Task: estimate the r²SCAN+rVV10 result for CsYbGaS3 (Cmcm).
Answer: electric field gradient Vzz at Cs 5.67 ×10²¹ V/m², ηQ(Cs) 0.66, Cs quadrupolar coupling constant CQ (absolute value) 0.470 MHz, maximum cesium nuclear quadrupole resonance (NQR) frequency 0.096 MHz, electric field gradient Vzz at Ga -7.44 ×10²¹ V/m² and ηQ(Ga) 0.64

Q: What does r2SCAN give for Hf4Mn2In5 (P2/m)?
A: The electric field gradient Vzz at Mn is -5.69 ×10²¹ V/m², the ηQ(Mn) is 0.30, the Mn quadrupolar coupling constant CQ (absolute value) is 45.4 MHz and the maximum manganese nuclear quadrupole resonance (NQR) frequency is 13.4 MHz.

Q: What does r²SCAN+rVV10 give for HgBrF5 (C2/c)?
A: The electric field gradient Vzz at Br is -158 ×10²¹ V/m², the ηQ(Br) is 0.01, the Br quadrupolar coupling constant CQ (absolute value) is 1179 MHz and the maximum bromine nuclear quadrupole resonance (NQR) frequency is 589 MHz.

Task: estimate the r2SCAN result for SrNi (Cmcm).
Answer: electric field gradient Vzz at Sr -4.49 ×10²¹ V/m², ηQ(Sr) 0.42, Sr quadrupolar coupling constant CQ (absolute value) 33.1 MHz, maximum strontium nuclear quadrupole resonance (NQR) frequency 5.44 MHz, electric field gradient Vzz at Ni 2.82 ×10²¹ V/m² and ηQ(Ni) 0.16

Q: What does r²SCAN+rVV10 give for Fr4K2BiSb (P-6m2)?
A: The electric field gradient Vzz at Bi is 7.48 ×10²¹ V/m², the ηQ(Bi) is 0.00, the Bi quadrupolar coupling constant CQ (absolute value) is 76.3 MHz, the maximum bismuth nuclear quadrupole resonance (NQR) frequency is 12.7 MHz, the electric field gradient Vzz at Sb is 2.27 ×10²¹ V/m² and the ηQ(Sb) is 0.00.

Q: What does r2SCAN give for Sr2NiIn2Sn4 (I4/mmm)?
A: The electric field gradient Vzz at Sr is -0.96 ×10²¹ V/m², the ηQ(Sr) is 0.00, the Sr quadrupolar coupling constant CQ (absolute value) is 7.05 MHz, the maximum strontium nuclear quadrupole resonance (NQR) frequency is 1.17 MHz, the electric field gradient Vzz at In is -4.85 ×10²¹ V/m² and the ηQ(In) is 0.00.

Q: What does r²SCAN+rVV10 give for C20H28Na2O26Zn (C2/m)?
A: The electric field gradient Vzz at Na is 0.99 ×10²¹ V/m², the ηQ(Na) is 0.29, the Na quadrupolar coupling constant CQ (absolute value) is 2.50 MHz, the maximum sodium nuclear quadrupole resonance (NQR) frequency is 1.27 MHz, the electric field gradient Vzz at Zn is -0.47 ×10²¹ V/m² and the ηQ(Zn) is 0.19.

Q: What does r2SCAN give for Ba3Ga4Ge2 (C2/m)?
A: The electric field gradient Vzz at Ge is -5.98 ×10²¹ V/m², the ηQ(Ge) is 0.23, the Ge quadrupolar coupling constant CQ (absolute value) is 28.4 MHz and the maximum germanium nuclear quadrupole resonance (NQR) frequency is 4.70 MHz.

Q: What does r²SCAN+rVV10 give for KTlCdCl4 (P21/m)?
A: The electric field gradient Vzz at Cd is 4.12 ×10²¹ V/m² and the ηQ(Cd) is 0.63.

Q: What does r2SCAN give for YScMn2Si2C (Cm)?
A: The electric field gradient Vzz at Y is -2.13 ×10²¹ V/m², the ηQ(Y) is 0.95, the electric field gradient Vzz at Sc is -1.46 ×10²¹ V/m², the ηQ(Sc) is 0.89, the Sc quadrupolar coupling constant CQ (absolute value) is 7.79 MHz and the maximum scandium nuclear quadrupole resonance (NQR) frequency is 1.53 MHz.

Q: What does r²SCAN+rVV10 give for NaZn2GaSe4 (I-42m)?
A: The electric field gradient Vzz at Se is -23.0 ×10²¹ V/m² and the ηQ(Se) is 0.39.

Task: estimate the r2SCAN result for PrAgOSe (P4/nmm).
Answer: electric field gradient Vzz at Ag -1.85 ×10²¹ V/m², ηQ(Ag) 0.00, electric field gradient Vzz at O 0.46 ×10²¹ V/m², ηQ(O) 0.00, O quadrupolar coupling constant CQ (absolute value) 0.284 MHz and maximum oxygen nuclear quadrupole resonance (NQR) frequency 0.085 MHz